Simulation summary

Compound, Space group, Case, Functional, Conductivity effective mass at an electron concentration of 10²⁰ cm⁻³ and 900 K [m0], Fermi surface complexity factor at 900 K for an electron concentration of 10²⁰ cm⁻³, Doping-optimised n-type power factor along the most favourable axis at 900 K for a 10 fs scattering time [μW/(cm K²)], Transport effective mass of holes for p = 10²⁰ cm⁻³ at 900 K [m0], "Complexity factor (p-type, 10²⁰ carriers/cm³, 900 K)", "p-type PF_max (best axis, 900 K, τ = 10 fs) [μW/(cm K²)]"
rhombohedral NaGeAs, #160, "temperature: 900, doping: 20", r²SCAN, 0.30, 6.2, 86.8, 0.45, 3.5, 106.6